Computed values

| Compound | Symmetry | Functional | Result |
|---|---|---|---|
| BaZnS2 | C2/c | r²SCAN | volume of the unit cell (16 atoms) 402.2 Å³ |
| La5Mg4Ga | P4/mmm | r²SCAN | cell volume 306.0 Å³; number of atoms in the cell 10 |
| InGa3Se3S | Pm | rev-vdW-DF2 | conventional cell volume 202.6 Å³; number of formula units Z 1 |
| Pb2MgSTeSe | Cm | optPBE-vdW | cell volume (24 atoms) 681.4 Å³; volume per atom 28.39 Å³ |
| ordered PbHf0.5Ti0.5O3 | R3m | GGA-PBEsol | cell volume V (hexagonal axes) 396.6 Å³; number of atoms in the cell 30 |
| WAg5Zn4 | P4/mmm | PET-OMat-S (machine-learned potential) | cell volume 162.2 Å³; number of formula units Z 1 |
| Hf2Au | I4/mmm | HSEsol | volume of the conventional unit cell (6 atoms) 119.8 Å³ |
| InAuSb2 | P-4m2 | GGA-PBEsol | unit cell volume 126.0 Å³; number of atoms in the cell 4 |
| BaCdMgTeO6 | F-43m | GGA-PBEsol | cell volume V (Z = 4) 502.2 Å³ |
| C2O2N2Br2 | P212121 | r²SCAN+rVV10 | conventional cell volume (Z = 4) 574.4 Å³; volume per atom 17.95 Å³ |
| ZrNi2In3 | P6/mmm | GGA-PBEsol | unit cell volume 107.8 Å³; number of formula units Z 1 |
| PdTiTe2 | P2_1/c | r²SCAN+rVV10 | unit cell volume (Z = 4) 397.6 Å³ |
| GaAl4PAs4 | Imm2 | SevenNet-0 (machine-learned potential) | volume of the conventional unit cell (20 atoms) 459.5 Å³ |
| K2Pb2PSb | P3m1 | PET-OMAD-S (machine-learned potential) | volume of the unit cell 202.3 Å³; number of formula units Z 1 |
| LuHfNbO6 | Pc | HSE | volume of the conventional unit cell 214.4 Å³; number of formula units Z 2 |
| vanadium monoxide | R3m | r²SCAN+U | cell volume (hexagonal axes, Z = 27) 553.5 Å³; volume per atom 10.25 Å³ |